MACE-MPA-0 (machine-learned potential) gives LaScAl2O6 (P4/mmm) (2 + 2 superlattice) a formation energy of -3.2 eV/atom.

r²SCAN gives ZnAlAsSe (R3m) a density of 4.49 g/cm³, an energy above competing phases of 1 meV/atom and a cohesive energy of 3.35 eV/atom.

r²SCAN gives Hf6ON (R-3) an elastic constant (C15) of -0.2 GPa.

HSE06 + SOC predicts that holes in Cs2KBiF6 (Fm-3m) has a Seebeck coefficient at 300 K (doping 1e+18 per cm³) of 731 μV/K, a Seebeck coefficient at 300 K (doping 1e+19 per cm³) of 532 μV/K, a Seebeck coefficient at 300 K (doping 1e+20 per cm³) of 335 μV/K and a Seebeck coefficient at 300 K (doping 1e+21 per cm³) of 146 μV/K.